r2SCAN+U gives monoclinic BaMgCoF6 (C2/c) a formation energy from the elements of -3.5 eV/atom.
DFT (r2SCAN) gives SrPd2Zn5 (Immm) a formation energy from the elements of -0.4 eV/atom.
PET-OMat-S (machine-learned potential) gives orthorhombic Nb3Mo3PtAl (Pmm2) a formation energy from the elements of -0.3 eV/atom.
r2SCAN+U predicts that monoclinic FeScRuO5 (Cc) has a formation energy from the elements of -2.2 eV/atom.